{"formula": "NbV2B6", "sg": "P6/mmm", "xc": "r²SCAN", "magnetic moment [μB/formula unit]": 0.00}
{"formula": "Sr2(VO)3(SeO3)5", "sg": "Pnma", "xc": "LAK", "remark": "in its own antiferromagnetic order", "magnetic moment [μB/formula unit]": 0.00}
{"formula": "CrMg6", "sg": "Fm-3m", "xc": "AM05", "remark": "not the ground state", "magnetic moment [μB/formula unit]": 3.54}
{"formula": "MnNiLaGe2", "sg": "No. 22", "xc": "r²SCAN", "remark": "another spin order may be lower", "magnetic moment [μB/formula unit]": 4.12}
{"formula": "PbU", "sg": "No. 221", "xc": "WC", "remark": "another spin order may be lower", "magnetic moment [μB/formula unit]": 3.26}
{"formula": "Cu2RhFe", "sg": "No. 119", "xc": "PBEsol", "magnetic moment [μB/formula unit]": 3.52}
{"formula": "CoCu2Ca2O2S2", "sg": "No. 139", "xc": "PBEsol", "remark": "doubtful; another spin order may be lower", "magnetic moment [μB/formula unit]": 1.68}
{"formula": "PtPd2MnO6", "sg": "No. 65", "xc": "LDA", "remark": "another spin order may be lower", "magnetic moment [μB/formula unit]": 4.25}
{"formula": "ErSF", "sg": "No. 129", "xc": "SOGGA", "remark": "not the ground state", "magnetic moment [μB/formula unit]": 2.96}
{"formula": "AlRu3C", "sg": "No. 221", "xc": "r²SCAN", "magnetic moment [μB/formula unit]": 0.00}
{"formula": "Ga2NaCsSb8", "sg": "No. 31", "xc": "r2SCAN+rVV10", "magnetic moment [μB/formula unit]": 0.00}
{"formula": "GaInN2", "sg": "No. 33", "xc": "r²SCAN", "magnetic moment [μB/formula unit]": 0.00}
{"formula": "WMnYNaO6", "sg": "No. 7", "xc": "HSE06", "magnetic moment [μB/formula unit]": 0.00}
{"formula": "Ga5Fe2Sc4", "sg": "No. 10", "xc": "r²SCAN", "magnetic moment [μB/formula unit]": 0.00}
{"formula": "Be2ZnMgSe4", "sg": "No. 6", "xc": "r2SCANh", "magnetic moment [μB/formula unit]": 0.00}
{"formula": "CoFe2V", "sg": "No. 123", "xc": "r²SCAN", "remark": "doubtful", "magnetic moment [μB/formula unit]": 5.30}
{"formula": "Sm3S4", "sg": "No. 220", "xc": "r²SCAN", "remark": "other calculations of this phase find no net moment", "magnetic moment [μB/formula unit]": 16.00}
{"formula": "RhAsS", "sg": "No. 198", "xc": "r2SCAN+rVV10", "magnetic moment [μB/formula unit]": 0.00}
{"formula": "Ti2BC", "sg": "No. 63", "xc": "r²SCAN", "magnetic moment [μB/formula unit]": 0.00}
{"formula": "Zr2CrN3", "sg": "Immm", "xc": "HSE06", "remark": "another spin order may be lower", "magnetic moment [μB/formula unit]": 2.68}
{"formula": "Tl2BaCu2Se5", "sg": "P2221", "xc": "HSEsol", "magnetic moment [μB/formula unit]": 0.00}
{"formula": "magnesium diselenite (MgSe2O5)", "sg": "No. 60", "xc": "r²SCAN", "magnetic moment [μB/formula unit]": 0.00}
{"formula": "GaIrCa2O6", "sg": "No. 12", "xc": "HSE06", "remark": "other calculations of this phase find no net moment", "magnetic moment [μB/formula unit]": 2.0}
{"formula": "MgZnS2", "sg": "R-3m", "xc": "HSEsol", "magnetic moment [μB/formula unit]": 0.00}
{"formula": "Co2Rb2O3F2", "sg": "No. 8", "xc": "PBE+U", "magnetic moment [μB/formula unit]": 0.00}
{"formula": "Fe6CoNi", "sg": "P4/mmm", "xc": "PBE", "remark": "another spin order may be lower", "magnetic moment [μB/formula unit]": 17.87}
{"formula": "Ir8Ca3B6", "sg": "No. 69", "xc": "r²SCAN", "magnetic moment [μB/formula unit]": 0.00}
{"formula": "platinum monoboride (PtB)", "sg": "No. 194", "xc": "PBEsol", "magnetic moment [μB/formula unit]": 0.00}
{"formula": "SrO3", "sg": "No. 41", "xc": "r²SCAN", "magnetic moment [μB/formula unit]": 0.00}
{"formula": "BaNi2Fe2N4", "sg": "C2/c", "xc": "r²SCAN", "magnetic moment [μB/formula unit]": 0.00}
{"formula": "CoIn3", "sg": "Pnma", "xc": "r²SCAN", "magnetic moment [μB/formula unit]": 0.00}
{"formula": "Sr2LaFeRu2O9", "sg": "P-3m1", "xc": "r²SCAN", "remark": "another spin order may be lower", "magnetic moment [μB/formula unit]": 9.0}